compound; symmetry; system; method; mean nearest-neighbour (NN) spacing [Å]; shortest C–X distance (X in the first shell) [Å]; maximum distance from C to its first-shell neighbors [Å]
TiSiC2; P-4m2; -2.4% biaxial strain in the (110) plane, other dimensions held; DFT-PBEsol; 1.905; 1.878; 1.986